DFT results

## AgY₂In in P4/mmm
HSE06 results
volume of the unit cell: 101.8 Å³
number of formula units Z: 1

## Ca4Mn2O7 in Cmce
r2SCAN+U results
unit cell volume (Z = 4): 647.4 Å³

## ordered Ti₀.₅Zr₀.₅Al₂ in F4̄3m
PET-OMAD-S (machine-learned potential) results
unit cell volume (24 atoms): 396.8 Å³
volume per atom: 16.53 Å³

## Li₄C₃ in C2/m
r²SCAN results
unit cell volume (14 atoms): 136.8 Å³

## WFeBa₂O₆ in P4mm
HSE06 results
cell volume: 138.9 Å³
number of formula units Z: 1

## silver(I) metaphosphate (AgPO₃) in C2/m
r2SCAN-L results
cell volume (20 atoms): 221.5 Å³

## AuBe5-type Ni₅Hf
PBE results
unit cell volume (24 atoms): 297.6 Å³
volume per atom: 12.40 Å³

## AuTeI in P2₁/c
r2SCAN+rVV10 results
unit cell volume (Z = 4): 406.3 Å³

## CuW₅ in C2/m
r²SCAN results
unit cell volume (Z = 2): 186.2 Å³

## titanium(III) nitride (TiN)
LDA results
unit cell volume: 72.72 Å³
number of formula units Z: 4

## monoclinic indium orthoniobate
r²SCAN results
unit cell volume (12 atoms): 145.2 Å³

## rock-salt columbium carbide in Fm3̄m
WC results
cell volume V (Z = 4): 88.59 Å³

## Si₆Sn₅Ge in Cm
GFN1-xTB (tight binding) results
conventional cell volume: 630.5 Å³
number of formula units Z: 2

## ZnB₂GeO₆ in R3̄
r²SCAN results
conventional cell volume (hexagonal axes): 262.9 Å³
number of formula units Z: 3

## Cs₂Sb₄O₁₁ in C2/m
HSE06 results
cell volume: 1102 Å³
number of atoms in the cell: 68

## Zn₄HgSTe₄ in F222
LDA results
volume of the unit cell: 1043 Å³
number of formula units Z: 4

## Pd₂BaSi in Pmmn
r²SCAN results
cell volume (Z = 2): 183.1 Å³
volume per atom: 22.89 Å³

## Os₃Cu₃CaLiO₁₂ in R3̄
r2SCAN+U results
unit cell volume (hexagonal axes): 623.4 Å³
number of atoms in the cell: 60

## Ru₄C in P2/m
r²SCAN results
cell volume V: 1003 Å³
number of atoms in the cell: 80

## trigonal platinum dibismuthide in P31m
r2SCAN+rVV10 results
cell volume (Z = 3): 233.9 Å³

## joegoldsteinite (manganese thiochromite)
revTPSS results
unit-cell volume (56 atoms): 1009 Å³
volume per atom: 18.01 Å³

## TlAlPo2 in I4/mcm
HSE06 results
unit-cell volume: 539.5 Å³
number of atoms in the cell: 16
volume per atom: 33.72 Å³

## NbV₂RuO₈ in Cm
PET-OMat-S (machine-learned potential) results
volume of the unit cell (24 atoms): 308.2 Å³

## elemental nitrogen (N) in P2₁
HSE06+D3 results
unit cell volume: 84.51 Å³
number of atoms in the cell: 4
volume per atom: 21.13 Å³

## Ru₄WV₅ in P4/mmm
PET-OMat-S (machine-learned potential) results
conventional cell volume (10 atoms): 138.1 Å³

## C12H14O4Zn in Cc
r2SCAN+rVV10 results
volume of the conventional unit cell: 1037 Å³
number of atoms in the cell: 124

## Zn₂NiTi₂ in P4/nmm
r²SCAN results
unit cell volume (10 atoms): 142.0 Å³

## Sc2Zr3Ru2 in C2/m
r²SCAN results
volume of the conventional unit cell (14 atoms): 290.6 Å³

## ordered In₀.₅Al₀.₅BP₂ in Pm
LDA results
cell volume: 131.8 Å³
number of atoms in the cell: 8
volume per atom: 16.48 Å³

## Zn2SnGeN4 in I-4
r²SCAN results
unit cell volume (16 atoms): 197.9 Å³

## PdNaCsI₂Br₄ in I4̄m2
LDA results
unit cell volume (Z = 2): 551.5 Å³
volume per atom: 30.64 Å³

## LaPd3S4 in Pm-3n
r²SCAN results
volume of the unit cell (Z = 2): 309.9 Å³